DFT results

Calculations on monoclinic V$_2$NiO$_5$ (Cc) with r²SCAN+U yield a cell volume of 322.9 Å³ and a number of formula units Z of 4.

With PET-OMat-S (machine-learned potential), we obtain for tetragonal CuRuW$_2$ (P4/mmm) a unit-cell volume (4 atoms) of 57.83 Å³.

With r2SCAN, we obtain for tetragonal Al$_2$Pt$_2$Y (P4/nmm) a conventional cell volume of 181.7 Å³ and a number of atoms in the cell of 10.

Calculations on orthorhombic WV (Cmmm) with PBEsol yield a volume of the conventional unit cell of 57.37 Å³ and a number of atoms in the cell of 4.

With HSE06, we obtain for tetragonal V$_3$Zr$_3$C$_5$N (P4/mmm) (remark: doubtful) a volume of the unit cell (12 atoms) of 132.5 Å³.

With PET-MAD-S 1.6 (machine-learned potential), we obtain for monoclinic RuAsSe (P2$_1$/c) a cell volume V of 212.3 Å³ and a number of formula units Z of 4.

Calculations on orthorhombic Ti$_2$SrCaO$_6$ (Pmm2) with PBE yield a unit cell volume of 122.7 Å³ and a number of atoms in the cell of 10.

With r2SCAN, we obtain for MgHgTe2 (I-42d) a conventional cell volume of 554.9 Å³, a number of formula units Z of 4 and a volume per atom of 34.68 Å³.

Calculations on tetragonal Pt$_2$MnTi (P4/mmm) with SCAN+rVV10 (remark: doubtful) yield a cell volume V (Z = 1) of 57.02 Å³ and a volume per atom of 14.26 Å³.

With optB88-vdW, we obtain for hexagonal IrTaGe (P$\bar{6}$m2) a cell volume of 47.30 Å³ and a number of formula units Z of 1.

With r²SCAN+U, we obtain for monoclinic TiCuLa$_2$O$_6$ (P2$_1$/c) a cell volume of 246.6 Å³, a number of atoms in the cell of 20 and a volume per atom of 12.33 Å³.

With SevenNet-0+D3(BJ) (machine-learned potential), we obtain for rhombohedral Ga$_2$SeS (R3m) a volume of the conventional unit cell (hexagonal axes) of 275.1 Å³ and a number of formula units Z of 3.

With PBEsol, we obtain for orthorhombic Fe$_4$Sr$_4$O$_{11}$ (Cmmm) a unit cell volume of 439.3 Å³ and a number of formula units Z of 2.

Calculations on Cu2MnTe2 (R-3m) with r2SCAN yield a cell volume (hexagonal axes) of 320.9 Å³ and a number of formula units Z of 3.

With PBEsol, we obtain for monoclinic Ti$_2$MgN$_3$ (C2/m) a unit cell volume of 226.8 Å³ and a number of formula units Z of 4.

With r2SCAN, we obtain for pyrochlore Ti$_2$Gd$_2$O$_7$ a unit-cell volume (Z = 8) of 1054 Å³.